First-principles data

Calculations on the V_Mg defect in tetragonal ordered Mg0.5Cd0.5SiAs2 [I-4] (growth conditions most conducive to defect formation) with r2SCAN with HSE06 band edges (remark: further charges may be stable) yield a defect formation energy ΔH_D,q (q = -1, E_F = E_V) of 2.43 eV and a defect formation energy ΔH_D,q (q = -2, E_F = E_V) of 3.13 eV.
With r2SCAN with HSE06 band edges, we obtain for the N_S defect in tetragonal BeMgS2 [I-42d] (growth conditions most conducive to defect formation) a defect formation energy ΔH_D,q (q = +2, E_F = E_V) of 2.04 eV, a defect formation energy ΔH_D,q (q = +1, E_F = E_V) of 2.12 eV, a defect formation energy ΔH_D,q (q = 0, E_F = E_V) of 2.79 eV and a defect formation energy ΔH_D,q (q = -1, E_F = E_V) of 3.96 eV.
Calculations on the H_i defect in cubic HK [Fm-3m] (equilibrated with the crystal's decomposition phases) with r2SCAN with HSE06 band edges (remark: further charges may be stable) yield a defect formation energy ΔH_D,q (q = +1, E_F = E_V) of -1.10 eV, a defect formation energy ΔH_D,q (q = 0, E_F = E_V) of 2.04 eV and a defect formation energy ΔH_D,q (q = -1, E_F = E_V) of 4.97 eV.
Calculations on the In_Cd defect in orthorhombic ordered Cd0.5Zn0.5O [Pna2_1] (growth conditions most conducive to defect formation) with r2SCAN with HSE06 band edges (remark: Its formation energy is below zero at every Fermi level, so either the crystal takes up this defect in bulk, or a competing phase that would limit it isn't listed) yield a defect formation energy ΔH_D,q (q = +1, E_F = E_V) of -1.96 eV and a defect formation energy ΔH_D,q (q = 0, E_F = E_V) of -0.38 eV.
With r2SCAN with HSE06 band edges, we obtain for the V_O defect in α-Bi2Mo3O12 (Wyckoff 4e, fractional coordinates (0.3, 0.03, 0.91), defect formation energy minimized over allowed chemical potentials) (remark: further charges may be stable) a defect formation energy ΔH_D,q (q = +2, E_F = E_V) of -3.26 eV and a defect formation energy ΔH_D,q (q = +1, E_F = E_V) of -1.13 eV.
With r2SCAN with HSE06 band edges, we obtain for the Zr_Sc defect in cubic C3Sc4 [I-43d] (growth conditions most conducive to defect formation) (remark: further charges may be stable) a defect formation energy ΔH_D,q (q = +1, E_F = E_V) of 0.38 eV and a defect formation energy ΔH_D,q (q = 0, E_F = E_V) of 1.39 eV.
With r2SCAN with HSE06 band edges, we obtain for the F_O defect in orthorhombic B2Ba4N4O [Cmce] (growth conditions most conducive to defect formation) (remark: further charges may be stable) a defect formation energy ΔH_D,q (q = +1, E_F = E_V) of -2.45 eV.
Calculations on the Ni_Ga defect in trigonal ordered In0.25Ga0.75N [P3m1] (Wyckoff position 1b (1/3, 2/3, 0.26), in equilibrium with the host's decomposition products) with r2SCAN with HSE06 band edges (remark: further charges may be stable) yield a defect formation energy ΔH_D,q (q = +1, E_F = E_V) of 2.93 eV, a defect formation energy ΔH_D,q (q = 0, E_F = E_V) of 2.37 eV and a defect formation energy ΔH_D,q (q = -1, E_F = E_V) of 3.75 eV.